formula & symmetry & case & functional & remark & result \\
\hline
ZrCaO3 & P4/mbm, #127 & - & hybrid DFT (HSE06) & - & calculated E_g 4.9 eV \\
amorphous 49.3In2O3·43.3MgO·7.5GeO2 & - & - & r2SCAN+rVV10 & a learned potential made the glass; this method failed its lab check; its conductivities tend to be low & harmonic (Allen-Feldman) thermal conductivity at 100 K 0.417 W m-1 K-1; harmonic (Allen-Feldman) thermal conductivity at 150 K 0.562 W m-1 K-1; harmonic (Allen-Feldman) thermal conductivity at 200 K 0.665 W m-1 K-1; harmonic (Allen-Feldman) thermal conductivity at 250 K 0.735 W m-1 K-1; harmonic (Allen-Feldman) thermal conductivity at 400 K 0.841 W m-1 K-1; harmonic (Allen-Feldman) thermal conductivity at 500 K 0.872 W m-1 K-1 \\
Pt7MnSr2P3 & I-4m2, #119 & - & DFT (r2SCAN) & - & volume 17 Å^3/atom \\
Cs4P2Se6·4H2O & Pnnm & - & r2SCAN shifted to the HSE06 gap & - & refractive index extrapolated to infinite wavelength 1.99; ion-clamped dielectric constant 3.97; refractive index at 589 nm 2.08; long-wavelength Δn 0.105; birefringence at 589 nm 0.125; photon energy hν at the 1 per micron onset of direct absorption 3.29 eV \\
InGeO3 & P-31m, #162 & 300 K & DFT (r2SCAN) & - & median mean free path of heat-carrying phonons 210 nm; median phonon group velocity (heat-carrying modes) 3.1 km s⁻¹; median lifetime of heat-carrying phonons 64 ps \\
PtNi7Si8 & P-1, #2 & 300 K & DFT (r2SCAN) & - & 50% thermal conductivity accumulation frequency at 100 nm grain size 67 cm^-1; 90% thermal conductivity accumulation frequency at 100 nm grain size 145 cm^-1 \\
ordered In1.5Al0.5O3 & R-3, #148 & p-type carriers & HSE06 with spin–orbit coupling & - & thermoelectric power at 900 K and a carrier density of 1e+18 cm⁻³ 850 uV/K; thermoelectric power at 900 K and a carrier density of 1e+19 cm⁻³ 652 uV/K; thermoelectric power at 900 K and a carrier density of 1e+20 cm⁻³ 454 uV/K; thermoelectric power at 900 K and a carrier density of 1e+21 cm⁻³ 256 uV/K \\
MnAg3F7 & Cm, #8 & - & r2SCAN+U & - & magnetic moment 0.0 μB/atom \\